HSE06 gives Cd3S2Se (R3m) a computed minimum direct energy gap of 1.726 eV.
r2SCAN predicts that HfNi<sub>4</sub>Sb<sub>4</sub>Ti<sub>2</sub>(001) (I-42m) (terminated by 2 Ni over Sb) has a work function φ of 4.0 eV.